## In$_2$Zn$_5$S$_8$ [I$\bar{4}$m2, #119]
r2SCAN shifted to the HSE06 gap results
calculated energy difference ΔE (absorption onset minus band gap): 0.08 eV
optical absorption edge at 10 μm⁻¹ (direct transitions only): 3.92 eV
α$_{dir}$(589 nm): 0.00 per μm
ideal solar cell efficiency for a 0.5 μm thick absorber with direct absorption only: 8.4 %

## SnIn$_2$I$_4$ [C2/m, #12], at 2 GPa
r2SCANh+SOC results
mean atomic volume: 36 Å³/atom

## TlRb$_3$Te$_2$ [Ibam, #72]
r2SCAN+rVV10 shifted to the HSE06 gap results
refractive index n along [100] at λ = 589 nm: 2.60
refractive index n along [010] at λ = 589 nm: 2.80
refractive index at 589 nm for light polarized along c: 2.77

## Sn$_3$Zr$_5$Te [P6$_3$/mcm, #193]
DFT (r2SCAN) results
average interband contribution to Im(ε) in the 800–2500 nm range: 39

## amorphous Ta$_{0.8}$Nb$_{0.2}$O$_{1.52}$N$_{0.65}$/1L MoS$_2$ gate stack
r2SCAN with hybrid band edges results
remark: a learned potential made the glass; this method failed its lab check
E$_c$(Ta$_{0.8}$Nb$_{0.2}$O$_{1.52}$N$_{0.65}$) - E$_c$(MoS$_2$): 0.465 eV
E$_v$(MoS$_2$) - E$_v$(Ta$_{0.8}$Nb$_{0.2}$O$_{1.52}$N$_{0.65}$): 1.091 eV

## MgHgTe2 [Pmn21]
DFT (r2SCAN) results
mean atomic volume: 35 Å³/atom

## Al$_4$NiSc [Pmma, #51]
DFT (r2SCAN) results
Ni quadrupolar coupling constant C$_Q$ (absolute value): 7.88 MHz
highest nuclear quadrupole resonance frequency of nickel: 4.09 MHz

## CdSm$_2$Ge$_2$ [P4/mbm, #127]
hybrid DFT (HSE06) results
remark: 4f levels left out
calculated E$_{gap}$: 0.0 eV

## Ga$_7$ScN$_8$ [Cm, #8], $\mathrm{H_{i}}$ defect
hybrid DFT (HSE06) results
(−/+) defect level above the top of the valence band: 3.05 eV
(−/+) defect level below the bottom of the conduction band: 0.33 eV

## HfO$_2$(100) (Pca2$_1$) on BiVO$_4$(010) (C2/c)
r2SCAN+rVV10 with HSE06 band edges results
E$_v$(HfO$_2$) - E$_v$(BiVO$_4$): -0.779 eV
E$_c$(HfO$_2$) - E$_c$(BiVO$_4$): 2.12 eV

## NASICON-type lithium indium phosphate [R$\bar{3}$, #148]
DFT (r2SCAN) results
formation energy relative to the convex hull: 8 meV atom⁻¹
crystal binding energy relative to isolated atoms: 5.07 eV/atom
D$_{calc}$: 3.63 g/cm^3
experiment: density = 3.72 g/cm³ (hexagonal low-temperature modification, single crystal, calculated from lattice parameters)

## TaVGaC [P63/mmc], random alloy
DFT (r2SCAN) results
enthalpy of mixing: 22.2 meV atom⁻¹
symmetric Margules parameter W: 0.177 eV per shared site
D$_{calc}$: 9.96 g/cm^3
relative volume of mixing ΔV$_{mix}$/V$_{Vegard}$: 1.1 %

## CuZr$_4$Mg [P4/mmm, #123], $\mathrm{V_{Cu}}^{×}$ defect, 24-atom cell, from the pure elements
PET-OMat-S (machine-learned potential) results
ΔE$_f$: 1.1 eV

## WMoO6 [R3m], electrons
HSE06+SOC results
thermoelectric power (TEP) at 600 K with doping of 1e+18 per cubic centimetre: -693 μV/K
thermoelectric power (TEP) at 600 K with doping of 1e+19 per cubic centimetre: -495 μV/K
thermoelectric power (TEP) at 600 K with doping of 1e+20 per cubic centimetre: -300 μV/K
thermoelectric power (TEP) at 600 K with doping of 1e+21 per cubic centimetre: -140 μV/K

## Zr$_3$TeCl$_7$ [P3m1, #156]
hybrid DFT (HSE06) results
calculated 1L band gap: 0.62 eV

## PdNdKO$_3$ [C2/m, #12]
DFT (r2SCAN) results
one-dimensional rms displacement of K atoms at 298 K: 0.112 angstrom
one-dimensional rms displacement of Nd atoms at 298 K: 0.076 angstrom
one-dimensional rms displacement of Pd atoms at 298 K: 0.068 angstrom
one-dimensional rms displacement of O atoms at 298 K: 0.092 angstrom

## C$_{13}$H$_{14}$Cl$_2$N$_2$Pb [P2$_1$/m, #11]
r2SCAN+rVV10 results
elastic stiffness C46: -0.3 GPa

## perovskite-type Rh$_3$LuB(110) surface, LuRhB-terminated, with 2 Rh beneath
DFT (r2SCAN) results
workfunction: 3.6 eV

## V4AlMo3 [Fmmm]
SevenNet-0 (machine-learned potential) results
lowest optical-branch frequency at the BZ center (negative for an imaginary mode): 30.64 cm-1

## Sc$_{1.792}$Y$_{0.208}$O$_3$ [Ia$\bar{3}$, #206], randomly substituted solid solution
hybrid DFT (HSE06) results
calculated E$_{gap}$ with SO coupling: 5.72 eV
calculated min. direct gap: 5.72 eV

## Al$_3$NiCa$_2$ [R$\bar{3}$m, #166]
DFT (r2SCAN) results
perceptual lightness L*: 82
CIE a*: -5
CIELAB b* (+ yellow, − blue): 3
CIELAB chroma C*: 6

## PtCeBa$_2$O$_6$ [Fm$\bar{3}$m, #225], at 300 K
DFT (r2SCAN) results
cubic anharmonic force as a percentage of the harmonic force at classical thermal displacements: 14
four-phonon percentage of the total scattering rate of heat-carrying phonons: 17
percentage of lattice thermal conductivity from wave-like tunnelling: 6

## RhLi$_4$O$_4$ [P$\bar{1}$, #2]
r2SCAN shifted to the HSE06 gap results
refractive index at 589 nm in a direction 9° from the a axis: 2.81
refractive index n at 33° from [010] (λ = 589 nm): 2.05
589 nm refractive index for polarization 32° off the c-axis: 2.41

## P substituting for Ge at the Al(001)/Ge(001) interface, 1.55×10¹⁴ per cm²
DFT (r2SCAN) results
remark: an idealized interface; this method failed its lab check
electron barrier height: 0.13 eV
Schottky barrier height to p-type material, φ$_{Bp}$: 0.22 eV